## SnMg3STeSe2 (space group Cm)
PBEsol results
unit cell volume (16 atoms): 360.2 Å³

## Hf4Al3 (space group P6/mmm)
r2SCAN+rVV10 results
unit cell volume (7 atoms): 132.2 Å³